1. Al<sub>2</sub>AuPd<sub>8</sub> (Immm, no. 71): r2SCAN real part ε<sub>1</sub> of the complex permittivity for 633 nm light -8.2, dielectric loss factor ε″ at 633 nm wavelength 20